Simulation summary

Ge2SiP4 [P-42m] | r²SCAN+rVV10 | magnetic moment 0.00 μB per formula unit